DFT results

compound, symmetry, system, theory, remark, result
TlHgCl3, Pnma, electrons, r2SCAN + spin-orbit coupling, -, Seebeck coefficient at 300 K and a carrier concentration of 1e+18 cm⁻³ -554 μV/K; Seebeck coefficient at 300 K and a carrier concentration of 1e+19 cm⁻³ -356 μV/K; Seebeck coefficient at 300 K and a carrier concentration of 1e+20 cm⁻³ -169 μV/K
K2BaMo2O8, R-3m, electrons, r2SCAN + spin-orbit coupling, -, Seebeck coefficient at 300 K and a carrier concentration of 1e+18 cm⁻³ -718 μV/K; Seebeck coefficient at 300 K and a carrier concentration of 1e+19 cm⁻³ -520 μV/K; Seebeck coefficient at 300 K and a carrier concentration of 1e+20 cm⁻³ -323 μV/K; Seebeck coefficient at 300 K and a carrier concentration of 1e+21 cm⁻³ -137 μV/K
trigonal CuGaSe2, P3m1, p-type conduction, r2SCAN + spin-orbit coupling, "The undoped crystal's own electrons and holes change the coefficient by 10 μV/K or more up to 10²⁰ per cm³ at 300 K, up to 10²¹ at 600 K and up to 10²¹ at 900 K, and the second set's often at heavier doping and lower temperature too. Those values, of which some even have their sign reversed, hang on the overlap, and on giving electrons and holes the same relaxation time. r2SCAN can close a real gap. HSE06 gives these bands no gap", Seebeck coefficient at 300 K and a carrier concentration of 1e+18 cm⁻³ -29 μV/K; Seebeck coefficient at 300 K and a carrier concentration of 1e+19 cm⁻³ -28 μV/K; Seebeck coefficient at 300 K and a carrier concentration of 1e+20 cm⁻³ -14 μV/K; Seebeck coefficient at 300 K and a carrier concentration of 1e+21 cm⁻³ 42 μV/K
monoclinic AgCuGeSe3, Cc, n-type carriers, HSE06 + spin-orbit coupling, -, Seebeck coefficient at 300 K and a carrier concentration of 1e+18 cm⁻³ -188 μV/K; Seebeck coefficient at 300 K and a carrier concentration of 1e+19 cm⁻³ -64 μV/K; Seebeck coefficient at 300 K and a carrier concentration of 1e+20 cm⁻³ -35 μV/K
cubic perovskite CsSrF3, -, p-type conduction, HSE06 + spin-orbit coupling, -, Seebeck coefficient at 300 K and a carrier concentration of 1e+18 cm⁻³ 837 μV/K; Seebeck coefficient at 300 K and a carrier concentration of 1e+19 cm⁻³ 638 μV/K; Seebeck coefficient at 300 K and a carrier concentration of 1e+20 cm⁻³ 441 μV/K; Seebeck coefficient at 300 K and a carrier concentration of 1e+21 cm⁻³ 249 μV/K
YAuO3, Pbcm, electrons, HSE06 + spin-orbit coupling, -, Seebeck coefficient at 300 K and a carrier concentration of 1e+18 cm⁻³ -734 μV/K; Seebeck coefficient at 300 K and a carrier concentration of 1e+19 cm⁻³ -535 μV/K; Seebeck coefficient at 300 K and a carrier concentration of 1e+20 cm⁻³ -337 μV/K; Seebeck coefficient at 300 K and a carrier concentration of 1e+21 cm⁻³ -141 μV/K
monoclinic Ba2GaGeN, P21/m, n-type carriers, HSE06 + spin-orbit coupling, -, Seebeck coefficient at 300 K and a carrier concentration of 1e+18 cm⁻³ -482 μV/K; Seebeck coefficient at 300 K and a carrier concentration of 1e+19 cm⁻³ -288 μV/K; Seebeck coefficient at 300 K and a carrier concentration of 1e+20 cm⁻³ -114 μV/K; Seebeck coefficient at 300 K and a carrier concentration of 1e+21 cm⁻³ -27 μV/K
rhombohedral Ca3La4O9, R3, n-type carriers, HSE06 + spin-orbit coupling, -, Seebeck coefficient at 300 K and a carrier concentration of 1e+18 cm⁻³ -409 μV/K; Seebeck coefficient at 300 K and a carrier concentration of 1e+19 cm⁻³ -218 μV/K; Seebeck coefficient at 300 K and a carrier concentration of 1e+20 cm⁻³ -71 μV/K
baddeleyite-type NbON, P21/c, p-type conduction, r2SCAN + spin-orbit coupling, -, Seebeck coefficient at 300 K and a carrier concentration of 1e+18 cm⁻³ 632 μV/K; Seebeck coefficient at 300 K and a carrier concentration of 1e+19 cm⁻³ 434 μV/K; Seebeck coefficient at 300 K and a carrier concentration of 1e+20 cm⁻³ 241 μV/K; Seebeck coefficient at 300 K and a carrier concentration of 1e+21 cm⁻³ 95 μV/K
NaLi2BP2O8, P-1, electrons, HSE06 + spin-orbit coupling, -, Seebeck coefficient at 300 K and a carrier concentration of 1e+18 cm⁻³ -422 μV/K; Seebeck coefficient at 300 K and a carrier concentration of 1e+19 cm⁻³ -230 μV/K; Seebeck coefficient at 300 K and a carrier concentration of 1e+20 cm⁻³ -77 μV/K
triclinic ZnMoO4, P-1, p-type conduction, HSE06 + spin-orbit coupling, "The holes are so heavy that they may hop rather than move in bands, which the calculation assumes", Seebeck coefficient at 300 K and a carrier concentration of 1e+18 cm⁻³ 733 μV/K; Seebeck coefficient at 300 K and a carrier concentration of 1e+19 cm⁻³ 535 μV/K; Seebeck coefficient at 300 K and a carrier concentration of 1e+20 cm⁻³ 336 μV/K; Seebeck coefficient at 300 K and a carrier concentration of 1e+21 cm⁻³ 137 μV/K
orthorhombic YNbPd2Sn2, Pmn21, p-type conduction, r2SCAN + spin-orbit coupling, "The undoped crystal's own electrons and holes change the coefficient by 10 μV/K or more up to 10¹⁹ per cm³ at 600 K and up to 10²⁰ at 900 K, and the second set's often at heavier doping and lower temperature too. Those values, of which some even have their sign reversed, hang on the gap, and on giving electrons and holes the same relaxation time. HSE06 gives these bands a gap of 0.54 eV", Seebeck coefficient at 300 K and a carrier concentration of 1e+18 cm⁻³ 546 μV/K; Seebeck coefficient at 300 K and a carrier concentration of 1e+19 cm⁻³ 352 μV/K; Seebeck coefficient at 300 K and a carrier concentration of 1e+20 cm⁻³ 179 μV/K; Seebeck coefficient at 300 K and a carrier concentration of 1e+21 cm⁻³ 68 μV/K
tetragonal Ti3Pt4Sb4, I-42m, p-type conduction, HSE06 + spin-orbit coupling, -, Seebeck coefficient at 300 K and a carrier concentration of 1e+18 cm⁻³ 620 μV/K; Seebeck coefficient at 300 K and a carrier concentration of 1e+19 cm⁻³ 423 μV/K; Seebeck coefficient at 300 K and a carrier concentration of 1e+20 cm⁻³ 236 μV/K; Seebeck coefficient at 300 K and a carrier concentration of 1e+21 cm⁻³ 93 μV/K
tetragonal PrPt3B, P4mm, n-type carriers, r2SCAN + spin-orbit coupling, "The undoped crystal's own electrons and holes change the coefficient by 10 μV/K or more up to 10²⁰ per cm³ at 300 K, up to 10²¹ at 600 K and up to 10²¹ at 900 K, and the second set's often at heavier doping and lower temperature too. Those values hang on the overlap, and on giving electrons and holes the same relaxation time. r2SCAN can close a real gap. In the DFT code and without spin-orbit coupling, HSE06 gives these bands no gap", Seebeck coefficient at 300 K and a carrier concentration of 1e+18 cm⁻³ -2 μV/K; Seebeck coefficient at 300 K and a carrier concentration of 1e+19 cm⁻³ -2 μV/K; Seebeck coefficient at 300 K and a carrier concentration of 1e+20 cm⁻³ -2 μV/K; Seebeck coefficient at 300 K and a carrier concentration of 1e+21 cm⁻³ -3 μV/K
triclinic CdC2O2N2H6I2, P-1, n-type carriers, HSE06 + spin-orbit coupling, -, Seebeck coefficient at 300 K and a carrier concentration of 1e+18 cm⁻³ -613 μV/K; Seebeck coefficient at 300 K and a carrier concentration of 1e+19 cm⁻³ -415 μV/K; Seebeck coefficient at 300 K and a carrier concentration of 1e+20 cm⁻³ -221 μV/K; Seebeck coefficient at 300 K and a carrier concentration of 1e+21 cm⁻³ -61 μV/K
MgCd3Te4, Amm2, holes, r2SCAN + spin-orbit coupling, -, Seebeck coefficient at 300 K and a carrier concentration of 1e+18 cm⁻³ 484 μV/K; Seebeck coefficient at 300 K and a carrier concentration of 1e+19 cm⁻³ 291 μV/K; Seebeck coefficient at 300 K and a carrier concentration of 1e+20 cm⁻³ 122 μV/K; Seebeck coefficient at 300 K and a carrier concentration of 1e+21 cm⁻³ 33 μV/K
rhombohedral Bi2Sb2S3, R-3m, p-type conduction, r2SCAN + spin-orbit coupling, "The undoped crystal's own electrons and holes change the coefficient by 10 μV/K or more up to 10¹⁸ per cm³ at 300 K, up to 10²⁰ at 600 K and up to 10²⁰ at 900 K, and the second set's often at heavier doping and lower temperature too. Those values, of which some even have their sign reversed, hang on the gap, and on giving electrons and holes the same relaxation time. r2SCAN usually makes a gap too narrow. HSE06 gives these bands a gap of 0.20 eV", Seebeck coefficient at 300 K and a carrier concentration of 1e+18 cm⁻³ 268 μV/K; Seebeck coefficient at 300 K and a carrier concentration of 1e+19 cm⁻³ 244 μV/K; Seebeck coefficient at 300 K and a carrier concentration of 1e+20 cm⁻³ 107 μV/K; Seebeck coefficient at 300 K and a carrier concentration of 1e+21 cm⁻³ 22 μV/K
tetragonal SrTe2, I4/mcm, p-type conduction, HSE06 + spin-orbit coupling, -, Seebeck coefficient at 300 K and a carrier concentration of 1e+18 cm⁻³ 390 μV/K; Seebeck coefficient at 300 K and a carrier concentration of 1e+19 cm⁻³ 201 μV/K; Seebeck coefficient at 300 K and a carrier concentration of 1e+20 cm⁻³ 64 μV/K
Sr5OS4, I4, electrons, r2SCAN + spin-orbit coupling, -, Seebeck coefficient at 300 K and a carrier concentration of 1e+18 cm⁻³ -515 μV/K; Seebeck coefficient at 300 K and a carrier concentration of 1e+19 cm⁻³ -319 μV/K; Seebeck coefficient at 300 K and a carrier concentration of 1e+20 cm⁻³ -140 μV/K; Seebeck coefficient at 300 K and a carrier concentration of 1e+21 cm⁻³ -27 μV/K
PtSO4, P42/m, electrons, HSE06 + spin-orbit coupling, "The electrons are so heavy that they may hop rather than move in bands, which the calculation assumes", Seebeck coefficient at 300 K and a carrier concentration of 1e+18 cm⁻³ -755 μV/K; Seebeck coefficient at 300 K and a carrier concentration of 1e+19 cm⁻³ -556 μV/K; Seebeck coefficient at 300 K and a carrier concentration of 1e+20 cm⁻³ -359 μV/K; Seebeck coefficient at 300 K and a carrier concentration of 1e+21 cm⁻³ -170 μV/K
Ca4SeS3, P4/mmm, holes, HSE06 + spin-orbit coupling, -, Seebeck coefficient at 300 K and a carrier concentration of 1e+18 cm⁻³ 462 μV/K; Seebeck coefficient at 300 K and a carrier concentration of 1e+19 cm⁻³ 272 μV/K; Seebeck coefficient at 300 K and a carrier concentration of 1e+20 cm⁻³ 123 μV/K; Seebeck coefficient at 300 K and a carrier concentration of 1e+21 cm⁻³ 38 μV/K
Sr2Nb2O7, Cmc21, electrons, r2SCAN + spin-orbit coupling, -, Seebeck coefficient at 300 K and a carrier concentration of 1e+18 cm⁻³ -542 μV/K; Seebeck coefficient at 300 K and a carrier concentration of 1e+19 cm⁻³ -345 μV/K; Seebeck coefficient at 300 K and a carrier concentration of 1e+20 cm⁻³ -161 μV/K; Seebeck coefficient at 300 K and a carrier concentration of 1e+21 cm⁻³ -65 μV/K
monoclinic La3AuO6, P2/m, n-type carriers, HSE06 + spin-orbit coupling, -, Seebeck coefficient at 300 K and a carrier concentration of 1e+18 cm⁻³ -548 μV/K; Seebeck coefficient at 300 K and a carrier concentration of 1e+19 cm⁻³ -351 μV/K; Seebeck coefficient at 300 K and a carrier concentration of 1e+20 cm⁻³ -168 μV/K; Seebeck coefficient at 300 K and a carrier concentration of 1e+21 cm⁻³ -48 μV/K
trigonal KNaThF6, P-3, n-type carriers, HSE06 + spin-orbit coupling, -, Seebeck coefficient at 300 K and a carrier concentration of 1e+18 cm⁻³ -492 μV/K; Seebeck coefficient at 300 K and a carrier concentration of 1e+19 cm⁻³ -298 μV/K; Seebeck coefficient at 300 K and a carrier concentration of 1e+20 cm⁻³ -136 μV/K; Seebeck coefficient at 300 K and a carrier concentration of 1e+21 cm⁻³ -57 μV/K